Simulation summary

At the DFT-r2SCAN level, In5 Sn1 Zr6 [Immm] shows an unscreened plasma frequency of 4.29 eV, an rms band velocity at the Fermi level of 5.49 ×10⁵ m/s, a bulk resistivity × electron mean free path of 15.5 ×10⁻¹⁶ Ω m², a lowest Drude plasma frequency of 3.40 eV, a largest principal plasma frequency of 4.68 eV and a figure of merit ρλ along the optimal transport axis of 13.1 ×10⁻¹⁶ Ω m².
At the DFT-r2SCAN level, Bi1 La1 O12 Ta2 Y2 [C2/c] shows a shear modulus of 57 GPa and a Young's modulus (Y) of 150 GPa.